Within r2SCAN+rVV10, CsCdNpS3 in Cmcm is found to have an average volume per atom of 29.4 A^3/atom.
Within r2SCAN+rVV10, Y2As in Pnma is found to have a main component Vzz of the EFG tensor at As of 5.13 ×10²¹ V/m², an EFG asymmetry parameter η at the As site of 0.65, an As quadrupolar coupling magnitude of 38.6 MHz and a highest pure quadrupole resonance frequency of arsenic of 20.6 MHz.
Ba2Ag2Au3 in Cmcm was studied in r²SCAN, where its ε2^inter(3 eV) equals 6.1 and its ε2^inter(5 eV) equals 5.6.
Within r²SCAN, BaRuO4Cl in P-1 is found to have a magnetic moment of 0.14 μB per atom.
Sc5Mg2Rh2Cu in P4/mbm was studied in r²SCAN, where its ε2^inter(3 eV) equals 11 and its ε2^inter(5 eV) equals 9.9.
Within r²SCAN, VRuAu in P4/nmm is found to have a shortest V–Ru bond length of 2.47 Å and a shortest Au–Au distance of 2.89 Å.
Within r2SCAN+U, Li5Fe2(CO3)2(PO4)2 in P1 is found to have an electron DOS effective mass of 25 mₑ, a conduction band effective density of states Nc at room temperature of 3.2e+21 cm^-3, a gap to the next-higher conduction band in the same spin channel of 0.02 eV, an effective hole mass of 18 mₑ, a hole density-of-states effective mass of 11 mₑ and a Nv at room temperature of 9.6e+20 cm^-3.
Within HSE06+D3(BJ), LiBiOSe in P4/nmm is found to have a computed E_gap of 2.00 eV.
Ba2Sr2In3 in R-3m was studied in r²SCAN, where its shortest Sr–In bond length equals 3.47 Å and its shortest Ba–In bond length equals 3.61 Å.
Within r2SCAN+rVV10 with HSE06 band edges, Fe on Cd's site in Ag2CdSiSe4 in I-42m is found to have a ZPL position for electron capture by a center of charge +1 of 1.23 eV, a dFC (electron capture, initial charge state +1) of 0.13 eV, an Eem (radiative e⁻ capture, initial charge +1) of 1.10 eV and a PL band width W(300 K) for electron capture by the +1 state of 0.19 eV.
In3AlP2Sb2 in Amm2 was studied in PET-OMAD-S (machine-learned potential), where its shear modulus (VRH average) equals 23.98 GPa, its polycrystalline Young's modulus (Hill) equals 62.67 GPa, its νH equals 0.306, its Vickers hardness (empirical model) equals 3.621 GPa, its isotropic aggregate VP equals 4.161 km/s and its transverse wave speed cT in a polycrystalline solid equals 2.198 km/s.
ScAl2BN4 in P2/m was studied in r2SCAN0, where its computed min. direct gap equals 4.091 eV.
CsRb3Ag2Sb2 in Pm was studied in r2SCAN+rVV10, where its E_hull equals 5 meV atom⁻¹, its cohesion energy equals 2.37 eV atom⁻¹, its ρ equals 4.65 g/cm³ and its formation energy per atom including spin-orbit coupling equals -0.473 eV atom⁻¹.
Within r²SCAN, the Al-F pair (Al_Hf–F_O) in polar orthorhombic HfO2 in Pca21 is found to have a binding energy of the complex for Al_Hf^0 + F_O^+1 → (Al_Hf–F_O)^+1 (positive means attraction) of 0.22 eV, a binding energy of the complex for Al_Hf^-1 + F_O^+1 → (Al_Hf–F_O)^0 (positive means attraction) of 0.56 eV and a binding energy of the complex for Al_Hf^-1 + F_O^-1 → (Al_Hf–F_O)^-2 (positive means attraction) of 0.48 eV.
Within r²SCAN, Y4Ga2O in I4/mmm is found to have a plasma energy of 1.61 eV, an RMS Fermi velocity of 3.15 ×10⁵ m/s, a resistivity–mean free path product (ρλ) of 66.7 ×10⁻¹⁶ Ω m², an ωp,min of 1.45 eV, a largest intraband plasma frequency of 1.89 eV and an electrical resistivity times electron mean free path (ρ·λ) for transport along the best axis of 54.2 ×10⁻¹⁶ Ω m².
SrLa2YS4 in P2/m was studied in r²SCAN, where its fraction of daylight transmitted by a 10-nm-thick film equals 76 %, its hyperbolic spectral bandwidth Δ(ħω) equals 0.00 eV and its mean interband ε″ (800–2500 nm) equals 6.5.
Within r2SCAN with HSE06 band edges, Mg-site Li in MgP2O6 in C2/c (Wyckoff 4c, x = 0.25, y = 0.25, z = 0, in the chemical potential limit that most favors the defect) (remark: further charges may be stable) is found to have an E_f(q = 0, EF = E_VBM) of 1.31 eV and an E_f(q = -1, EF = E_VBM) of 3.37 eV.
Within r²SCAN, NbRuAu in Cmcm is found to have a density of states at the Fermi level with spin-orbit coupling of 0.43 per eV per atom.
Y4MgO6 in Cmcm was studied in r²SCAN, where its magnetic moment equals 0.00 μB per atom.
Rb2NaLaF6 in I4/m was studied in LDA, where its average electron effective mass equals 0.51 mₑ.
Within r2SCAN shifted to the HSE06 gap, Li4Sm3HoSe8 in R-3m (remark: 4f levels left out) is found to have a computed E_onset − Eg of 1.04 eV, an E_onset (direct absorption, α = 10/μm) of 3.32 eV, a direct absorption coefficient at 589 nm of 0.00 per μm and an ideal solar conversion efficiency of a 0.5 micron thick PV cell without phonon-assisted absorption of 2.6 %.
Within r²SCAN, CuAg8 in I4/mmm is found to have an ε2^inter(0.5 eV) of 15, an ε2^inter(0.75 eV) of 3.2, an ε2^inter(1 eV) of 1.2, an ε2^inter(1.25 eV) of 0.63, an ε2^inter(1.5 eV) of 0.39 and an ε2^inter(2 eV) of 0.45.
Experiment gives USb2 (P4/nmm) a density of 10.04 g/cm³ (tetragonal). Within r2SCAN+rVV10, USb2 in P4/nmm is found to have a ρ of 9.71 g/cm³.
Ba3Ag2Ga4 in C2/m was studied in r²SCAN, where its ε2^inter(0.5 eV) equals 58, its ε2^inter(0.75 eV) equals 42, its ε2^inter(1 eV) equals 27, its ε2^inter(1.25 eV) equals 24, its ε2^inter(1.5 eV) equals 17 and its ε2^inter(2 eV) equals 9.9.
Cu2ScGaO4 in P-3m1 was studied in r²SCAN, where its Bader volume averaged over Cu sites equals 15.2 Å^3, its Bader volume averaged over Sc sites equals 8.0 Å^3, its Bader volume averaged over Ga sites equals 7.5 Å^3 and its Bader volume averaged over O sites equals 12.1 Å^3.
Y2ScIn3Te6 in C2/m was studied in HSE06 with spin–orbit coupling, where its Seebeck coefficient S (undoped, DOS scattering, 300 K) equals 73 μV/K, its Seebeck coefficient S (undoped, DOS scattering, 600 K) equals 69 μV/K and its Seebeck coefficient S (undoped, DOS scattering, 900 K) equals 65 μV/K.
In experiments on VO2 (phase not stated), the Curie-Weiss temperature is -629 K (metallic phase above 340 K, magnetic susceptibility). VO2 in P21/c was studied in r2SCAN+U, where its Curie transition temperature equals 195 K, its mean-field transition temperature TMF equals 266 K, its Weiss temperature equals 262 K, its energy width of the spin-wave spectrum equals 243 meV, its spin wave stiffness parameter Dsw equals 246 meV Å² and its exchange stiffness constant equals 3.2 pJ/m.
MgZn3C4N8 in C2 was studied in M06-2X, where its computed E_gap equals 7.05 eV.
potassium on a zinc selenide (110) substrate was studied in r²SCAN, where its interfacial energy σ equals -1.83 J/m².
Ba2LaIn2Bi4 in C2/m was studied in r2SCAN+rVV10, where its La quadrupolar coupling magnitude equals 32.7 MHz, its highest pure quadrupole resonance frequency of lanthanum equals 6.97 MHz, its main component Vzz of the EFG tensor at In equals -6.78 ×10²¹ V/m², its EFG asymmetry parameter η at the In site equals 0.76, its In quadrupolar coupling magnitude equals 127 MHz and its highest pure quadrupole resonance frequency of indium equals 20.1 MHz.
Within r2SCAN with spin–orbit coupling, ZrS2 in R-3m (remark: The undoped crystal's own electrons and holes change the coefficient by 10 μV/K or more up to 10¹⁸ per cm³ at 900 K, and the second set's often at heavier doping and lower temperature too. Those values hang on the gap, and on giving electrons and holes the same relaxation time. r2SCAN usually makes a gap too narrow. HSE06 gives these bands a gap of 1.58 eV) is found to have a Seebeck coefficient S (undoped, DOS scattering, 600 K) of -469 μV/K and a Seebeck coefficient S (undoped, DOS scattering, 900 K) of -279 μV/K.
Within r2SCAN+rVV10, P-3m1 HfS2(0001) on F-43m BP(110) is found to have a work of separation W_sep of 0.29 J/m², a minimum interfacial distance of 3.48 Å and a potential step due to the interface dipole of -0.03 eV.